Computed values

| compound | space group | theory | result |
|---|---|---|---|
| ordered Cd$_{0.5}$Hg$_{0.5}$Te | P2$_{1}$/c, monoclinic | rVV10 | volume of the conventional unit cell 548.0 Å³; number of atoms in the cell 16; volume per atom 34.25 Å³ |
| Sn$_{4}$Fe | P4/mcc, tetragonal | MACE-MPA-0 (machine-learned potential) | unit cell volume 234.6 Å³; number of atoms in the cell 10; volume per atom 23.46 Å³ |